{"compound": "Li5Y3", "space_group": "Amm2", "method": "r2SCAN", "remark": "doubtful", "bulk modulus K [GPa]": 24}
{"compound": "tetragonal LaAlN2", "space_group": "I-42d", "method": "r2SCAN", "bulk modulus K [GPa]": 140}
{"compound": "trigonal RbIrS2", "space_group": "P-3m1", "method": "HISS", "bulk modulus K [GPa]": 83}